With SevenNet-0 (machine-learned potential), we obtain for Ba$_2$TlSbO$_6$ in I4/m a volume of 15.6 Å³ per atom.
Calculations on ScPtAg in Cmcm with r2SCAN yield a plasma frequency of 4.43 eV, a rms Fermi velocity of 5.19 ×10⁵ m/s, a resistivity times mean free path of 15.0 ×10⁻¹⁶ Ω m², a lowest plasma frequency of 2.83 eV, a highest plasma frequency of 5.66 eV and a resistivity times mean free path along best axis of 9.62 ×10⁻¹⁶ Ω m².